Compound; Symmetry; Method; Remark; Total spin moment per formula unit [μB]
PtAs₂; Pa3̄; r²SCANh; -; 0.00
NaBS₂; R3̄c; r²SCAN; -; 0.00
MnPtO3; R-3; PBEsol; -; 0.00
RhCu₂; I4/mmm; PBEsol; doubtful; 0.00
Mn3AlC; Pm-3m; PBEsol; other calculations of this phase find no net moment; 3.89
YMnSi₂; Cmcm; r²SCAN; -; 0.00
Ba2PbBi2; Immm; PBEsol; -; 0.00
Cr3TeI7; P3m1; r²SCAN+rVV10; -; 9.00